Computed values

AgZn2Al (Pmm2, no. 25); r2SCAN; spin polarisation of the current, negative for the minority spin 0.00 %; lowest plasma frequency of any direction 6.40 eV; highest plasma frequency of any direction 7.65 eV; resistivity times mean free path 11.9 10⁻¹⁶ Ω m²; resistivity times mean free path, along the best axis 10.1 10⁻¹⁶ Ω m²; resistivity times mean free path, along the worst axis 14.2 10⁻¹⁶ Ω m²